ZrTe (P-6m2, no. 187), -1.2% [0001] uniaxial strain by PBEsol → avg. Fermi velocity vF 2.900 10⁵ m/s, strain energy Es 1.404 meV/atom, uniaxial tensile stress (negative in compression) -1.508 GPa
ZnO, doped with 10^15 cm⁻³ Ag, grown at 500 °C with anion share 1 and 10^−1 bar of hydrogen, annealed at 500 °C by HSE (33% exact exchange) defect energies in mass-action equations (remark: hydrogen from H2 or its compound with the anion, whichever gives it the lower chemical potential) → log₁₀(solubility/cm⁻³) 12.69, dopant chemical potential relative to saturation 0.362 eV
Cs2Tl2V2O7 (P3m1, no. 156) by HSE06 → calculated band gap Eg 4.4 eV
MgGa2 (P63/mmc, no. 194) by PBEsol with the coupling to phonons → Sommerfeld coefficient 3.06 mJ/(mol K²)